When the (10-10) Ti4SiN3 surface (P63/mmc) (Si (out of Ti2SiN2) termination above 2 Ti (out of Ti4N2), 2 N (out of Ti2SiN2), Ti2Si (out of Ti2SiN2), Ti2N2 (out of Ti4N2), Ti2N2 (out of Ti2SiN2) and Ti2SiN2) is calculated with r²SCAN, the γ_surf is 1.65 J/m^2.

We ran r²SCAN on the (221) surface of L12 Fe3Ga (Pm-3m) and found that its γ_surf is 2.20 J/m^2.